Calculated properties

* Sr3WN4 (Pmn21): r2SCAN shifted to the HSE06 gap optical absorption edge at 1 μm⁻¹ (direct transitions only) 3.49 eV, calculated absorption onset energy minus bandgap 0.36 eV, optical absorption edge at 10 μm⁻¹ (direct transitions only) 3.86 eV, coefficient of direct absorption for 589 nm light 0.00 per μm, photovoltaic efficiency limit of a 0.5 μm film from direct optical transitions 1.4 %
* tin telluride SnTe5 (P2/m, monoclinic): PBEsol shear elastic modulus 12 GPa, Young's modulus E 33 GPa
* intermetallic La2Pd3InAl4 (P-4m2, tetragonal): r²SCAN dNN(Pd–Al) 2.49 Å, dNN(In–Al) 2.70 Å, dNN(La–Al) 3.32 Å
* Ti4CoRh (P4/mmm): r²SCAN plasma frequency 3.60 eV, rms Fermi velocity ⟨v_F²⟩^(1/2) 3.49 ×10⁵ m/s, resistivity–mean free path product (ρλ) 13.9 ×10⁻¹⁶ Ω m², minimum plasma frequency 2.05 eV, plasma frequency along the direction where it is highest 4.16 eV, ρλ product along the best axis 10.4 ×10⁻¹⁶ Ω m²
* calcium rhodium arsenide CaRh4As12 (Im-3, cubic): r²SCAN L* value 77, a* value -4, CIELAB b* -1, chroma in the CIE L*a*b* colour space 4
* Al5C3N (P63/mmc), P on C's site, site 2a at 0 0 0, in the growth that favours it most: r2SCAN with HSE06 band edges defect formation energy E^f for a mid-gap Fermi level 0.82 eV
* Chevrel-phase SrMo6S8 (10-11), outermost layer half a layer of Sr, subsurface S: r²SCAN γ_surf 0.56 J/m2
* sodium cerium plutonium sulfide Na3CePu3S8 (R-3m, rhombohedral): r2SCAN+rVV10 Ce 5d PDOS per atom integrated over occupied states 2.1, Ce 4f PDOS per atom integrated over occupied states 1.0, VBM-referenced center of mass of the occupied Ce 4f partial DOS -1.51 eV, Pu 6d PDOS per atom integrated over occupied states 2.0, Pu 5f PDOS per atom integrated over occupied states 5.3, VBM-referenced center of mass of the occupied Pu 5f partial DOS -0.64 eV